DFT results

Crystal, Symmetry, Functional, Result
TiNiRu5, P4/mmm, PET-OMat-S (machine-learned potential), volume of the unit cell (Z = 1) 101.3 Å³; volume per atom 14.47 Å³
ZrCoGe₂Si₂, R3m, r2SCAN+rVV10, "unit cell volume (hexagonal axes, Z = 3) 290.9 Å³"
Li₄NH (lithium nitride hydride), I4₁/a, PBE+D3(BJ), unit cell volume 219.1 Å³; number of atoms in the cell 24
WAs₂O₈, C2/m, r2SCAN+rVV10, volume of the unit cell 577.7 Å³; number of formula units Z 4
intermetallic Co₂NiAl, I4/mmm, GGA-PBE, conventional cell volume 91.23 Å³; number of formula units Z 2
chalcopyrite magnesium silicon arsenide, -, r2SCAN+rVV10, cell volume 371.2 Å³; number of atoms in the cell 16
strontium lanthanum telluride SrLa₂Te₄, I4̄2d, HSE, volume of the conventional unit cell (Z = 4) 927.6 Å³
Zn₂BC₂, I4/mmm, r²SCAN, cell volume (10 atoms) 105.5 Å³
lead iron vanadium oxide Pb₂FeVO₆, I4mm, r2SCAN+U, volume of the unit cell (Z = 2) 263.4 Å³; volume per atom 13.17 Å³
HfSnGe₂O₈, I4̄, BEEF-vdW, volume of the conventional unit cell (Z = 2) 258.5 Å³
LiNb3O8, P21/c, r²SCAN, unit cell volume 551.0 Å³; number of formula units Z 4
HgZnSSe, R3m, Stillinger-Weber (force field), unit-cell volume (hexagonal axes) 1143 Å³; number of atoms in the cell 48
rock-salt strontium sulfide, -, GGA-PBE, cell volume (Z = 4) 223.3 Å³
wurtz-stannite Cu₂CdSiS₄, -, r2SCAN0, unit cell volume (Z = 2) 307.8 Å³; volume per atom 19.24 Å³
GeSi₅C₆, P3m1, GFN1-xTB (tight binding), unit cell volume (Z = 1) 137.3 Å³; volume per atom 11.44 Å³
LaTe₃S, P4/nmm, r2SCAN+rVV10, unit cell volume 299.3 Å³; number of formula units Z 2; volume per atom 29.93 Å³